At the r²SCAN level, MgPt$_{3}$(SO$_{4}$)$_{6}$ [R3, #146] shows a one-dimensional rms displacement of Mg atoms at 298 K of 0.091 Å, a one-dimensional rms displacement of Pt atoms at 298 K of 0.077 Å, a one-dimensional rms displacement of S atoms at 298 K of 0.082 Å and a one-dimensional rms displacement of O atoms at 298 K of 0.114 Å.
According to r²SCAN, VMoPt$_{2}$ [P4/mmm, #123] has an absorptive part of the interband relative permittivity at 3 eV of 25 and an absorptive part of the interband relative permittivity at 5 eV of 9.9.
According to r²SCAN+rVV10, NaCeBr4 [C2/m] has an electron effective mass m* of 25.00 m0.
At the r²SCAN+rVV10 level, rock-salt YTe [Fm-3m] shows a Drude plasma energy ħΩ_p of 5.93 eV, a root-mean-square Fermi velocity of 8.28 ×10⁵ m/s and a ρ·λ of 12.0 ×10⁻¹⁶ Ω m².
At the r²SCAN+U+rVV10 level, MgMnCl$_{6}$ [C2, #5] shows a bulk modulus K of 19 GPa.
At the r²SCAN level, Mg$_{2}$RhIn$_{2}$ [I4$_{1}$/amd, #141] shows a volume-normalized absorption cross section of a small nanosphere in water (400–700 nm) of 19 μm²/μm³ and a volume-normalized absorption cross section of a small nanosphere in water (700–1350 nm) of 4.8 μm²/μm³.
At the r²SCAN+rVV10 level, Sr$_{2}$CaTe$_{3}$ [P$\bar{3}$m1, #164] shows a one-dimensional rms displacement of Sr atoms at 0 K of 0.045 Å, a one-dimensional rms displacement of Ca atoms at 0 K of 0.055 Å and a one-dimensional rms displacement of Te atoms at 0 K of 0.041 Å.
At the r²SCAN level, MnAlSi [Pnma, #62] (at T = 600 K) shows a κ$_{ph}$ ∥ a of 11 W/(m·K), a lattice thermal conductivity along the b axis of 11 W/(m·K) and a lattice thermal conductivity along [001] of 11 W/(m·K).